Simulation summary

Task: estimate the bond-order (force field) result for CdZnTe2 (R3m).
Answer: conventional cell volume (hexagonal axes) 368.1 Å³ and number of atoms in the cell 12

Task: estimate the PBEsol result for ruthenium nickel silicide (RuNi4Si10) (R-3m, No. 166).
Answer: conventional cell volume (hexagonal axes) 601.3 Å³, number of atoms in the cell 45 and volume per atom 13.36 Å³

Q: What does r²SCAN give for intermetallic Ba2Au3Ga (Pmm2, No. 25)?
A: The conventional cell volume is 169.0 Å³, the number of formula units Z is 1 and the volume per atom is 28.17 Å³.

Q: What does PET-OMat-S (machine-learned potential) give for WSO6 (P4mm, No. 99)?
A: The conventional cell volume (8 atoms) is 98.66 Å³.

Task: estimate the MACE-MPA-0 (machine-learned potential) result for chromium molybdenum carbide (CrMoC2) (R-3m, No. 166).
Answer: conventional cell volume (hexagonal axes, Z = 3) 112.2 Å³

Q: What does SevenNet-0 (machine-learned potential) give for intermetallic WRh (P-6m2, No. 187)?
A: The conventional cell volume (2 atoms) is 30.58 Å³.

Q: What does EAM (force field) give for L12 PtNi3?
A: The conventional cell volume is 45.80 Å³ and the number of formula units Z is 1.

Task: estimate the PET-MAD-S 1.6 (machine-learned potential) result for L21 ScAu2In.
Answer: conventional cell volume (Z = 4) 308.5 Å³

Q: What does MACE-MPA-0 (machine-learned potential) give for ordered KSnP0.5Sb0.5 (P3m1, No. 156)?
A: The conventional cell volume (6 atoms) is 197.4 Å³.

Task: estimate the r²SCAN result for Cu2SiSe3 (Cmc21).
Answer: conventional cell volume 496.6 Å³, number of formula units Z 4 and volume per atom 20.69 Å³

Task: estimate the r2SCAN+rVV10 result for Li3TeS3Cl (R3m).
Answer: conventional cell volume (hexagonal axes) 539.0 Å³ and number of atoms in the cell 24

Task: estimate the PBEsol result for magnesium oxide (MgO) (Fm-3m, No. 225).
Answer: conventional cell volume 74.84 Å³ and number of atoms in the cell 8

Q: What does HSE06 give for Li2CaSiO4 (I-42m, No. 121)?
A: The conventional cell volume (Z = 2) is 164.3 Å³.

Task: estimate the r²SCAN result for alpha-BeSO4.
Answer: conventional cell volume 139.5 Å³ and number of atoms in the cell 12

Q: What does rev-vdW-DF2 give for InSbSeTe2 (Cm, No. 8)?
A: The conventional cell volume is 632.5 Å³ and the number of atoms in the cell is 20.

Q: What does PBE give for calcium copper oxide (Ca2CuO3) (Immm, No. 71)?
A: The conventional cell volume (12 atoms) is 153.4 Å³.

Q: What does PBE give for Pb2ZrTiO6 (Pmm2)?
A: The conventional cell volume is 144.3 Å³, the number of atoms in the cell is 10 and the volume per atom is 14.43 Å³.

Q: What does r²SCAN give for LiBe2BC2 (I4/mmm, No. 139)?
A: The conventional cell volume (12 atoms) is 100.2 Å³ and the volume per atom is 8.350 Å³.

Task: estimate the r2SCAN+rVV10 result for barium scandium selenide (Ba5ScSe6) (C2/m, No. 12).
Answer: conventional cell volume (Z = 2) 781.7 Å³ and volume per atom 32.57 Å³

Task: estimate the AM05 result for intermetallic Mg4RhAg (P4/mmm, No. 123).
Answer: conventional cell volume 107.5 Å³ and number of formula units Z 1

Q: What does r²SCAN give for intermetallic Sc2Nb5Ga3Al20 (Cmmm, No. 65)?
A: The conventional cell volume is 967.8 Å³ and the number of formula units Z is 2.

Task: estimate the HSE06 result for SnSi3Se8 (C2, No. 5).
Answer: conventional cell volume 680.5 Å³ and number of formula units Z 2

Q: What does HSE06 give for cesium sodium sulfide (CsNaS) (R-3m, No. 166)?
A: The conventional cell volume (hexagonal axes) is 638.8 Å³ and the number of formula units Z is 6.

Q: What does r2SCAN+rVV10 give for PdIr2Si2 (P-3m1)?
A: The conventional cell volume is 72.01 Å³ and the number of formula units Z is 1.

Q: What does r²SCAN give for LuMnNO (P4/mmm, No. 123) (remark: not the ground state)?
A: The conventional cell volume (Z = 1) is 48.77 Å³.

Q: What does optB88-vdW give for intermetallic TaTiMo4 (P-3m1, No. 164)?
A: The conventional cell volume is 96.46 Å³ and the number of atoms in the cell is 6.

Task: estimate the PBE+D3(BJ) result for sodium sulfide (Na2S) (Fm-3m, No. 225).
Answer: conventional cell volume (12 atoms) 268.0 Å³ and volume per atom 22.34 Å³

Q: What does r²SCAN give for lanthanum lead bismuth oxide (La6PbBiO2) (Fm-3m, No. 225)?
A: The conventional cell volume is 1047 Å³ and the number of atoms in the cell is 40.

Task: estimate the PBE+U result for barium niobium vanadium oxide (Ba5Nb2V2O15) (P-3m1, No. 164).
Answer: conventional cell volume (24 atoms) 341.5 Å³ and volume per atom 14.23 Å³

Task: estimate the PBE result for hafnium zirconium oxide (Hf2Zr3O10) (R-3m, No. 166).
Answer: conventional cell volume (hexagonal axes) 497.4 Å³ and number of formula units Z 3

Task: estimate the r2SCAN+rVV10 result for lithium lanthanum ruthenium oxide (LiLa2RuO6) (P2_1/c, No. 14).
Answer: conventional cell volume 241.6 Å³ and number of atoms in the cell 20

Q: What does PBEsol give for intermetallic ScRhAl2 (Cmcm, No. 63)?
A: The conventional cell volume is 268.2 Å³ and the number of formula units Z is 4.